Simulation summary

Calculations on tetragonal Sc2Sb [I4/mmm] with r²SCAN yield a mean Bader charge (Sc) of 1.10 e and a mean Bader charge (Sb) of -2.20 e.
With r²SCAN, we obtain for Rb2Si4O9 [P63/m] a bulk modulus of 101 GPa.
Calculations on monoclinic Na3TlBr6 [P2_1/c] with r²SCAN+rVV10 yield an energy of formation of -1.29 eV/atom.
With r²SCAN, we obtain for weberite-type Dy3TaO7 [C222_1] a rms displacement along one axis at 0 K (Dy) of 0.031 Å, a rms displacement along one axis at 0 K (Ta) of 0.027 Å and a rms displacement along one axis at 0 K (O) of 0.057 Å.
With r²SCAN, we obtain for tetragonal Zr12AgZn3 [P4/mmm] a volume of 20.7 Å³/atom.
With r²SCAN, we obtain for cubic Ra2CaOsO6 [Fm-3m] a permittivity at 633 nm (ε1) of 5.3 and a permittivity at 633 nm (ε2) of 0.52.
With r²SCAN, we obtain for monoclinic Hg2GeF8 [C2/m] a volume of 13.4 Å³/atom.
Calculations on monoclinic phosphoric acid (H3PO4) [Cm] (pressurized to 2 GPa) with HSE06+D3 yield a mean electron mass of 0.50 m_e.